DFT results

* ordered Rb$_{0.5}$Li$_{0.5}$CdBi in No. 164, temperature: 300: scattering in proportion to the density of states in PBEsol with spin-orbit coupling thermoelectric power of the undoped compound at 300 K, with relaxation time inversely proportional to the density of states -127 μV/K